DFT results

DFT (PBEsol) predicts that Pb4SSeTe2 (space group Imm2) has a cell volume V (32 atoms) of 973.7 Å³. r2SCAN meta-GGA gives cubic perovskite potassium zinc fluoride a conventional cell volume (Z = 1) of 66.25 Å³ and a volume per atom of 13.25 Å³.